{"formula": "La2Pd3ZnSi4", "sg": "P-4m2", "xc": "r²SCAN", "resistivity times mean free path along worst axis [×10⁻¹⁶ Ω m²]": 38.6}
{"formula": "Y2Pt3Al4Ge", "sg": "P-4m2", "xc": "r²SCAN", "resistivity times mean free path along worst axis [×10⁻¹⁶ Ω m²]": 37.2}
{"formula": "La3Mg4Pd4", "sg": "Immm", "xc": "r²SCAN", "resistivity times mean free path along worst axis [×10⁻¹⁶ Ω m²]": 24.8}
{"formula": "TaMo3", "sg": "Cmmm", "xc": "r²SCAN", "resistivity times mean free path along worst axis [×10⁻¹⁶ Ω m²]": 8.61}
{"formula": "Y4Te3Se", "sg": "Cmmm", "xc": "r2SCAN+rVV10", "resistivity times mean free path along worst axis [×10⁻¹⁶ Ω m²]": 40.4}
{"formula": "Lu2OsPd", "sg": "P4/mmm", "xc": "r²SCAN", "resistivity times mean free path along worst axis [×10⁻¹⁶ Ω m²]": 31.2}
{"formula": "Y5ZrP6", "sg": "C2/m", "xc": "r²SCAN", "resistivity times mean free path along worst axis [×10⁻¹⁶ Ω m²]": 35.6}
{"formula": "Sr2Pd5Zn4", "sg": "Fmmm", "xc": "r²SCAN", "resistivity times mean free path along worst axis [×10⁻¹⁶ Ω m²]": 27.9}
{"formula": "Fe5Zn3", "sg": "Cmmm", "xc": "r²SCAN", "resistivity times mean free path along worst axis [×10⁻¹⁶ Ω m²]": 14.5, "spin polarisation of current [%]": 59}
{"formula": "LaNi2Ga2", "sg": "P4/nmm", "xc": "r²SCAN", "resistivity times mean free path along worst axis [×10⁻¹⁶ Ω m²]": 28.3}
{"formula": "CaNi4AsP2", "sg": "P4/mmm", "xc": "r²SCAN", "resistivity times mean free path along worst axis [×10⁻¹⁶ Ω m²]": 14.3}
{"formula": "NdRhSi2", "sg": "Cmcm", "xc": "r²SCAN", "resistivity times mean free path along worst axis [×10⁻¹⁶ Ω m²]": 32.9}
{"formula": "Hf2Ni2Rh4B", "sg": "I4/mmm", "xc": "r²SCAN", "resistivity times mean free path along worst axis [×10⁻¹⁶ Ω m²]": 23.5, "spin polarisation of current [%]": -8}
{"formula": "Ag9GaAl2", "sg": "P4/mmm", "xc": "r²SCAN", "resistivity times mean free path along worst axis [×10⁻¹⁶ Ω m²]": 9.90}
{"formula": "Sc13Mg3", "sg": "Amm2", "xc": "r²SCAN", "resistivity times mean free path along worst axis [×10⁻¹⁶ Ω m²]": 53.2, "spin polarisation of current [%]": -23}
{"formula": "Ta6Nb", "sg": "R-3", "xc": "r²SCAN", "resistivity times mean free path along worst axis [×10⁻¹⁶ Ω m²]": 5.48}
{"formula": "Hf5Rh6In", "sg": "Immm", "xc": "r²SCAN", "resistivity times mean free path along worst axis [×10⁻¹⁶ Ω m²]": 26.1}
{"formula": "La5Ir2", "sg": "C2/c", "xc": "r²SCAN", "resistivity times mean free path along worst axis [×10⁻¹⁶ Ω m²]": 29.0, "spin polarisation of current [%]": 10}
{"formula": "SrAu4", "sg": "C2/m", "xc": "r²SCAN", "resistivity times mean free path along worst axis [×10⁻¹⁶ Ω m²]": 18.9}
{"formula": "IrPtP", "sg": "P21/c", "xc": "r²SCAN", "resistivity times mean free path along worst axis [×10⁻¹⁶ Ω m²]": 35.8}
{"formula": "GeTe", "sg": "R-3m", "xc": "r2SCAN+rVV10", "resistivity times mean free path along worst axis [×10⁻¹⁶ Ω m²]": 839}
{"formula": "ZrMnAu6", "sg": "C2/m", "xc": "r²SCAN", "resistivity times mean free path along worst axis [×10⁻¹⁶ Ω m²]": 21.1, "spin polarisation of current [%]": 8}
{"formula": "BaAg2ZnGa", "sg": "Imm2", "xc": "r²SCAN", "resistivity times mean free path along worst axis [×10⁻¹⁶ Ω m²]": 28.5}
{"formula": "La5RuZn2", "sg": "Pbam", "xc": "r²SCAN", "resistivity times mean free path along worst axis [×10⁻¹⁶ Ω m²]": 39.9}
{"formula": "Sc3ZrCo2", "sg": "Pmc21", "xc": "r²SCAN", "resistivity times mean free path along worst axis [×10⁻¹⁶ Ω m²]": 36.4}
{"formula": "Ni3PtSe8", "sg": "R-3m", "xc": "r2SCAN+rVV10", "resistivity times mean free path along worst axis [×10⁻¹⁶ Ω m²]": 33.9}
{"formula": "La4AgGeN", "sg": "Cmcm", "xc": "r²SCAN", "resistivity times mean free path along worst axis [×10⁻¹⁶ Ω m²]": 378}
{"formula": "Mg4Rh", "sg": "Pbam", "xc": "r²SCAN", "resistivity times mean free path along worst axis [×10⁻¹⁶ Ω m²]": 14.6}
{"formula": "Y4Ir3Au", "sg": "P4/mmm", "xc": "r²SCAN", "resistivity times mean free path along worst axis [×10⁻¹⁶ Ω m²]": 14.6, "spin polarisation of current [%]": 34}
{"formula": "ScSb2", "sg": "Pnma", "xc": "r²SCAN", "resistivity times mean free path along worst axis [×10⁻¹⁶ Ω m²]": 43.8}
{"formula": "CaNiC2", "sg": "Amm2", "xc": "r²SCAN", "resistivity times mean free path along worst axis [×10⁻¹⁶ Ω m²]": 408}
{"formula": "La2Ru3Al", "sg": "P63/mmc", "xc": "r²SCAN", "resistivity times mean free path along worst axis [×10⁻¹⁶ Ω m²]": 20.8, "spin polarisation of current [%]": 10}